Y2Au2Sn (P42/mnm) by PBEsol -> PBEsol orientation-averaged coefficient of linear thermal expansion α at 300 K in the full quasiharmonic approximation 16.5 ppm/°C, PBEsol percentage of the other modes' thermal expansion cancelled at 300 K by phonons that stiffen on expansion 0.0 %, PBEsol-calculated average linear TEC mismatch with a 21 × 10⁻⁶ K⁻¹ target at T = 300 K 6.2 ppm/°C